First-principles data

Formula	Space group	Functional	Number of 5d electrons per tantalum atom in filled states	Normalized first moment of the occupied Ta 5d projected density of states about EF [eV]	Number of 4s electrons per gallium atom in filled states	Normalized first moment of the occupied Ga 4s projected density of states about EF [eV]	Number of 4p electrons per gallium atom in filled states	Normalized first moment of the occupied Ga 4p projected density of states about EF [eV]
Ta₁₁Ga₄	No. 10	r2SCAN	4.0	-2.12	1.0	-7.40	2.4	-3.46